orthorhombic CaScF₅ in #71 | r2SCAN | number of 3d electrons per scandium atom in filled states 1.0 | band center ε_3d − E_VBM of occupied Sc states -2.05 eV | number of 2p electrons per fluorine atom in filled states 5.7 | band center ε_2p − E_VBM of occupied F states -1.24 eV
monoclinic Sr₂YPtO₆ in #14 | r2SCAN | number of 4d electrons per yttrium atom in filled states 1.3 | centroid of the occupied Y 4d PDOS (E_F = 0) -3.07 eV | number of 5d electrons per platinum atom in filled states 7.3 | centroid of the occupied Pt 5d PDOS (E_F = 0) -4.45 eV | number of 2p electrons per oxygen atom in filled states 5.0 | centroid of the occupied O 2p PDOS (E_F = 0) -2.62 eV
orthorhombic Zr₃Ni₄Ge₂Si₂ in #71 | r2SCAN | number of 4d electrons per zirconium atom in filled states 3.2 | centroid of the occupied Zr 4d PDOS (E_F = 0) -2.95 eV | number of 3d electrons per nickel atom in filled states 8.9 | centroid of the occupied Ni 3d PDOS (E_F = 0) -2.55 eV | number of 4s electrons per germanium atom in filled states 1.3 | centroid of the occupied Ge 4s PDOS (E_F = 0) -9.60 eV
orthorhombic Cs₂KInCl₅ in #36 | r²SCAN+rVV10 | number of 5p electrons per cesium atom in filled states 6.0 | centroid of the occupied Cs 5p PDOS (E_F = 0) -8.48 eV | number of 3p electrons per potassium atom in filled states 6.0 | centroid of the occupied K 3p PDOS (E_F = 0) -13.93 eV | number of 5s electrons per indium atom in filled states 1.3 | centroid of the occupied In 5s PDOS (E_F = 0) -4.37 eV